DFT results

## titanous chloride, 2D form, uniaxially strained by +2% along a shortest lattice vector
PET-OMat-S (machine-learned potential) results
energy relative to the unstrained cell: 0.586 meV/atom
uniaxial stress, positive in tension: 0.346 N/m

## PtIr2Fe (C2/m, monoclinic)
r2SCAN results
states at Fermi level with spin-orbit coupling: 0.79 per eV per atom
cohesive energy with spin-orbit coupling: 5.74 eV/atom

## cubic Ac(100) contact to cubic BaO(100)
r2SCAN+rVV10 with HSE06 band edges results
remark: this method failed a lab check: a barrier's change between two metals on one substrate
electron barrier: 0.05 eV
hole barrier: 3.17 eV

## Rh3CrSe4 (P-43m, cubic)
r2SCAN results
volume: 21.9 Å³ per atom